Simulation summary

compound  method  remark  result
a-Zr-Al (27 at.% Al, balance Zr)  DFT-r2SCAN  a learned potential made the glass  specific heat capacity in the harmonic approximation at 500 K 0.330 J/g·K; specific heat capacity in the harmonic approximation at 600 K 0.332 J/g·K
amorphous Si54B21Al16Y9 oxynitride with 47% N  r²SCAN+rVV10  a learned potential made the glass  specific heat capacity in the harmonic approximation at 500 K 0.919 J/g·K; specific heat capacity in the harmonic approximation at 600 K 0.983 J/g·K
non-crystalline tantalum lanthanum oxide (La/(Ta+La) = 0.36)  r²SCAN+rVV10  a learned potential made the glass  specific heat capacity in the harmonic approximation at 100 K 0.142 J/g·K; specific heat capacity in the harmonic approximation at 150 K 0.200 J/g·K; specific heat capacity in the harmonic approximation at 200 K 0.243 J/g·K; specific heat capacity in the harmonic approximation at 250 K 0.276 J/g·K; specific heat capacity in the harmonic approximation at 300 K 0.300 J/g·K; specific heat capacity in the harmonic approximation at 400 K 0.331 J/g·K
non-crystalline Se-As (41 at.% As, balance Se)  r²SCAN+rVV10  a learned potential made the glass  specific heat capacity in the harmonic approximation at 500 K 0.317 J/g·K; specific heat capacity in the harmonic approximation at 600 K 0.318 J/g·K
non-crystalline B0.4C0.24N0.36:H (50 at.% H, 1.810 g/cm3)  r²SCAN+rVV10  a learned potential made the glass; the glass is under strong stress  specific heat capacity in the harmonic approximation at 500 K 1.94 J/g·K; specific heat capacity in the harmonic approximation at 600 K 2.21 J/g·K
amorphous Si90Zr10 oxynitride with 20% N  r²SCAN+rVV10  a learned potential made the glass  specific heat capacity in the harmonic approximation at 500 K 0.881 J/g·K; specific heat capacity in the harmonic approximation at 600 K 0.939 J/g·K
amorphous In40Zn37Zr23 oxide  r²SCAN+rVV10  a learned potential made the glass  specific heat capacity in the harmonic approximation at 500 K 0.486 J/g·K; specific heat capacity in the harmonic approximation at 600 K 0.499 J/g·K
non-crystalline ZTO (Sn:Zn = 58:42)  r²SCAN+rVV10  a learned potential made the glass  specific heat capacity in the harmonic approximation at 500 K 0.476 J/g·K; specific heat capacity in the harmonic approximation at 600 K 0.491 J/g·K
non-crystalline silicon boron oxide (B/(Si+B) = 0.28)  r²SCAN+rVV10  a learned potential made the glass; the cells have voids  specific heat capacity in the harmonic approximation at 100 K 0.277 J/g·K; specific heat capacity in the harmonic approximation at 150 K 0.426 J/g·K; specific heat capacity in the harmonic approximation at 200 K 0.556 J/g·K; specific heat capacity in the harmonic approximation at 250 K 0.667 J/g·K; specific heat capacity in the harmonic approximation at 300 K 0.763 J/g·K; specific heat capacity in the harmonic approximation at 400 K 0.913 J/g·K
non-crystalline boron potassium silicon oxide (K/(B+K+Si) = 0.18, Si/(B+K+Si) = 0.16)  r²SCAN+rVV10  a learned potential made the glass  specific heat capacity in the harmonic approximation at 500 K 1.08 J/g·K; specific heat capacity in the harmonic approximation at 600 K 1.17 J/g·K
non-crystalline Fe-Co-B-P (28 at.% Co, 26 at.% B and 17 at.% P, balance Fe)  DFT-r2SCAN  a learned potential made the glass  specific heat capacity in the harmonic approximation at 500 K 0.564 J/g·K; specific heat capacity in the harmonic approximation at 600 K 0.577 J/g·K
non-crystalline Hf-Ti-O (cation ratio Hf:Ti = 60:40)  r²SCAN+rVV10  a learned potential made the glass  specific heat capacity in the harmonic approximation at 500 K 0.419 J/g·K; specific heat capacity in the harmonic approximation at 600 K 0.434 J/g·K
amorphous Al62P25Na13 oxide  r²SCAN+rVV10  a learned potential made the glass  specific heat capacity in the harmonic approximation at 100 K 0.279 J/g·K; specific heat capacity in the harmonic approximation at 150 K 0.441 J/g·K; specific heat capacity in the harmonic approximation at 200 K 0.577 J/g·K; specific heat capacity in the harmonic approximation at 250 K 0.688 J/g·K; specific heat capacity in the harmonic approximation at 300 K 0.779 J/g·K; specific heat capacity in the harmonic approximation at 400 K 0.911 J/g·K
amorphous Hf58Cu42  DFT-r2SCAN  a learned potential made the glass  specific heat capacity in the harmonic approximation at 500 K 0.189 J/g·K; specific heat capacity in the harmonic approximation at 600 K 0.190 J/g·K
non-crystalline SiBON (32.1 at.% Si, 7.5 at.% B, 30.2 at.% O and 30.2 at.% N)  r²SCAN+rVV10  a learned potential made the glass; the cells have voids  specific heat capacity in the harmonic approximation at 100 K 0.212 J/g·K; specific heat capacity in the harmonic approximation at 150 K 0.365 J/g·K; specific heat capacity in the harmonic approximation at 200 K 0.504 J/g·K; specific heat capacity in the harmonic approximation at 250 K 0.626 J/g·K; specific heat capacity in the harmonic approximation at 300 K 0.730 J/g·K; specific heat capacity in the harmonic approximation at 400 K 0.891 J/g·K
amorphous Si27As20Te53  r²SCAN+rVV10  a learned potential made the glass  specific heat capacity in the harmonic approximation at 500 K 0.269 J/g·K; specific heat capacity in the harmonic approximation at 600 K 0.271 J/g·K
a-CuMo  DFT-r2SCAN  a learned potential made the glass; the alloy has partly unmixed; some cells are partly ordered  specific heat capacity in the harmonic approximation at 500 K 0.306 J/g·K; specific heat capacity in the harmonic approximation at 600 K 0.308 J/g·K
a-Fe-B-Zr (14 at.% B and 10 at.% Zr, balance Fe)  DFT-r2SCAN  a learned potential made the glass  specific heat capacity in the harmonic approximation at 100 K 0.230 J/g·K; specific heat capacity in the harmonic approximation at 150 K 0.318 J/g·K; specific heat capacity in the harmonic approximation at 200 K 0.367 J/g·K; specific heat capacity in the harmonic approximation at 250 K 0.397 J/g·K; specific heat capacity in the harmonic approximation at 300 K 0.416 J/g·K; specific heat capacity in the harmonic approximation at 400 K 0.437 J/g·K
non-crystalline lanthanum lutetium aluminum hafnium oxide (Lu/(La+Lu+Al+Hf) = 0.3, Al/(La+Lu+Al+Hf) = 0.2, Hf/(La+Lu+Al+Hf) = 0.18)  r²SCAN+rVV10  a learned potential made the glass  specific heat capacity in the harmonic approximation at 500 K 0.366 J/g·K; specific heat capacity in the harmonic approximation at 600 K 0.377 J/g·K
non-crystalline silicon yttrium lanthanum zirconium oxide (Y/(Si+Y+La+Zr) = 0.25, La/(Si+Y+La+Zr) = 0.18, Zr/(Si+Y+La+Zr) = 0.06)  r²SCAN+rVV10  a learned potential made the glass  specific heat capacity in the harmonic approximation at 500 K 0.613 J/g·K; specific heat capacity in the harmonic approximation at 600 K 0.642 J/g·K
amorphous La50Ti50 oxide  r²SCAN+rVV10  a learned potential made the glass  specific heat capacity in the harmonic approximation at 500 K 0.510 J/g·K; specific heat capacity in the harmonic approximation at 600 K 0.525 J/g·K
amorphous Fe59B32Cr9  DFT-r2SCAN  a learned potential made the glass  specific heat capacity in the harmonic approximation at 500 K 0.558 J/g·K; specific heat capacity in the harmonic approximation at 600 K 0.572 J/g·K
non-crystalline Zr-Si-O (cation ratio Zr:Si = 67:33)  r²SCAN+rVV10  a learned potential made the glass  specific heat capacity in the harmonic approximation at 100 K 0.195 J/g·K; specific heat capacity in the harmonic approximation at 150 K 0.306 J/g·K; specific heat capacity in the harmonic approximation at 200 K 0.394 J/g·K; specific heat capacity in the harmonic approximation at 250 K 0.461 J/g·K; specific heat capacity in the harmonic approximation at 300 K 0.513 J/g·K; specific heat capacity in the harmonic approximation at 400 K 0.583 J/g·K
non-crystalline Te-Si (33 at.% Si, balance Te)  r²SCAN+rVV10  a learned potential made the glass  specific heat capacity in the harmonic approximation at 500 K 0.255 J/g·K; specific heat capacity in the harmonic approximation at 600 K 0.258 J/g·K